Simulation summary

compound	space group	case	theory	n-type Seebeck coefficient S (10¹⁹ cm⁻³, 300 K, AMSET) [μV K⁻¹]	peak n-type thermoelectric power factor S²σ at room temperature from AMSET [μW/(cm K²)]	n-type PF_max at room temperature (AMSET, best axis) [μW/(cm K²)]	ratio of the maximum n-type power factor along the best axis to the worst-axis power factor at the same carrier concentration (AMSET, 300 K)	peak dimensionless figure of merit for electron carriers at room temperature with an assumed phonon thermal conductivity κ<sub>ph</sub>
Cu6HfTaTe7I	R3m	temperature: 300, bands: hse06, carriers: electrons, doping: 19	AMSET without the carriers' screening of phonons (r2SCAN's bands fitted to HSE06's, with spin-orbit coupling)	-464	17.9	19.1	1.1	0.44